First-principles data

crystal & space group & case & functional & remark & result \\
\hline
Si$_2$Se & #63 & temperature: 300, mass of: Se, mass: 200.6 & Boltzmann equation in r²SCAN+rVV10, with Se's mass set to 200.6 & without scattering by electrons & mean lattice thermal conductivity at 300 K by the Boltzmann equation in r2SCAN, with one element's mass changed 14.64 W/(m K); lattice thermal conductivity in its best direction at 300 K by the Boltzmann equation in r2SCAN, with one element's mass changed 22.55 W/(m K); lattice thermal conductivity in its worst direction at 300 K by the Boltzmann equation in r2SCAN, with one element's mass changed 1.27 W/(m K); ratio of the best direction's lattice thermal conductivity to the worst's at 300 K by the Boltzmann equation in r2SCAN, with one element's mass changed 17.81; mean lattice thermal conductivity with one isotope of each element at 300 K by the Boltzmann equation in r2SCAN, with one element's mass changed 16.39 W/(m K); lattice thermal conductivity along a at 300 K by the Boltzmann equation in r2SCAN, with one element's mass changed 20.10 W/(m K) \\
ZnBe3Se4 & R3m & temperature: 300, mass of: Se, mass: 32.1 & Boltzmann equation in r²SCAN, with Se's mass set to 32.1 & - & mean lattice thermal conductivity at 300 K by the Boltzmann equation in r2SCAN, with one element's mass changed 26.65 W/(m K); lattice thermal conductivity in its best direction at 300 K by the Boltzmann equation in r2SCAN, with one element's mass changed 32.18 W/(m K); lattice thermal conductivity in its worst direction at 300 K by the Boltzmann equation in r2SCAN, with one element's mass changed 15.61 W/(m K); ratio of the best direction's lattice thermal conductivity to the worst's at 300 K by the Boltzmann equation in r2SCAN, with one element's mass changed 2.06; mean lattice thermal conductivity with one isotope of each element at 300 K by the Boltzmann equation in r2SCAN, with one element's mass changed 28.94 W/(m K); mean width of the phonons, as a share of their frequency, at 300 K by the Boltzmann equation in r2SCAN, with one element's mass changed 0.60 % \\